Computed values

r2SCAN+rVV10 predicts that tetragonal V2OCl2 (I4/mmm, no. 139) has a cell volume of 173.0 Å³ and a number of formula units Z of 2.
r2SCAN-L predicts that tetragonal Zn2InSn2 (I4/mmm, no. 139) has a cell volume (Z = 2) of 242.2 Å³ and a volume per atom of 24.22 Å³.
LDA gives cubic BaMg (Pm-3m, no. 221) a cell volume of 75.24 Å³ and a number of formula units Z of 1.
WC predicts that tetragonal CaCl2 (P4_2/mnm, no. 136) has a cell volume (6 atoms) of 166.9 Å³.
r2SCAN predicts that cubic Ba2HfTaO6 (Fm-3m, no. 225) has a cell volume of 564.8 Å³, a number of formula units Z of 4 and a volume per atom of 14.12 Å³.
SevenNet-l3i5 (machine-learned potential) predicts that hexagonal KYO2 (P6_3/mmc, no. 194) has a cell volume (Z = 2) of 132.3 Å³.
HISS gives cubic CrSe2 (Pa-3, no. 205) a cell volume of 231.2 Å³, a number of formula units Z of 4 and a volume per atom of 19.27 Å³.
BLYP gives Pd3P2S8 (P-3m1) (remark: it relaxed far from the starting structure) a cell volume (13 atoms) of 722.3 Å³.
r2SCAN+rVV10 predicts that orthorhombic Co2RhCl6 (Pnnm, no. 58) has a cell volume (18 atoms) of 353.5 Å³ and a volume per atom of 19.64 Å³.
PBEsol predicts that tetragonal Zr2Ti2PbGa (I4mm, no. 107) has a cell volume of 234.9 Å³ and a number of atoms in the cell of 12.
PBE+D3(BJ) predicts that SnSSe (Imm2) has a cell volume of 550.0 Å³ and a number of formula units Z of 8.
LDA predicts that AlB7As8 (Imm2) has a cell volume (32 atoms) of 595.2 Å³.
r2SCANh predicts that trigonal NaLiSiF6 (P312, no. 149) has a cell volume (Z = 1) of 99.54 Å³ and a volume per atom of 11.06 Å³.
HSE06 predicts that BeAg2SnTe2S2 (C2) has a cell volume (Z = 2) of 409.0 Å³.
r2SCAN+U gives Ni3MnO4 (I4/mmm) a cell volume of 153.4 Å³ and a number of atoms in the cell of 16.
PBEsol gives rutile HfO2 a cell volume (Z = 2) of 73.93 Å³ and a volume per atom of 12.32 Å³.
PBEsol predicts that cubic perovskite CsSrF3 has a cell volume (Z = 1) of 106.2 Å³ and a volume per atom of 21.24 Å³.
LDA predicts that trigonal Sn2PtS4Se2 (P-3m1, no. 164) has a cell volume of 185.9 Å³, a number of atoms in the cell of 9 and a volume per atom of 20.66 Å³.
r2SCAN predicts that tetragonal TiNbIn2 (P4/mmm, no. 123) has a cell volume of 76.36 Å³ and a number of formula units Z of 1.
r2SCAN gives trigonal MgCdZnAs2 (P3m1, no. 156) a cell volume (Z = 1) of 104.8 Å³ and a volume per atom of 20.96 Å³.
HSE06 predicts that Sc3Ge (Pm-3m) has a cell volume of 83.36 Å³, a number of formula units Z of 1 and a volume per atom of 20.84 Å³.
OFR2 gives Mg2Ge3O8 (C2/m) a cell volume of 269.5 Å³ and a number of atoms in the cell of 26.
HISS+SOC predicts that BaPdAgIn (R3m) has a cell volume (hexagonal axes) of 332.8 Å³, a number of atoms in the cell of 12 and a volume per atom of 27.73 Å³.
r2SCAN gives CdZn2S3 (Imm2) a cell volume of 256.0 Å³ and a number of atoms in the cell of 12.
r2SCAN gives GdIn3O6 (P21/c) a cell volume (80 atoms) of 1054 Å³.
r2SCAN+SOC predicts that Ti6In2Se (Fm-3m) has a cell volume of 678.7 Å³ and a number of atoms in the cell of 36.
r2SCAN+U gives Ruddlesden-Popper Sr3Fe2O6 a cell volume of 304.3 Å³, a number of formula units Z of 2 and a volume per atom of 13.83 Å³.
PBE gives monoclinic Pt7Cu3 (C2, no. 5) a cell volume of 295.6 Å³ and a number of atoms in the cell of 20.
SCAN+rVV10 gives rhombohedral ScFeO3 (R-3c, no. 167) a cell volume (hexagonal axes, Z = 6) of 317.4 Å³.
PET-MAD-S 1.6 (machine-learned potential) predicts that rhombohedral La2Rh3Hg (R-3m, no. 166) has a cell volume (hexagonal axes) of 362.3 Å³, a number of formula units Z of 3 and a volume per atom of 20.13 Å³.
PBE gives monoclinic NaCrS2 (C2/m, no. 12) a cell volume of 143.5 Å³ and a number of formula units Z of 2.
r2SCAN predicts that trigonal KBa2Nb2MoO9 (P-3m1, no. 164) has a cell volume (Z = 1) of 201.2 Å³.